{"formula": "NiZnSb", "sg": "F-43m", "xc": "DFT-r2SCAN", "bandwidth of hyperbolic dispersion [eV]": 0.00, "chroma C*": 17, "L* colour parameter": 71, "red–green coordinate a*": 3, "b*": -17, "plasma energy (minimum over polarisation directions) [eV]": 6.77}
{"formula": "VO2(B)", "sg": "C2/m", "xc": "DFT-r2SCAN", "bandwidth of hyperbolic dispersion [eV]": 0.08, "chroma C*": 13, "L* colour parameter": 46, "red–green coordinate a*": 12, "b*": -5, "plasma energy (minimum over polarisation directions) [eV]": 0.66}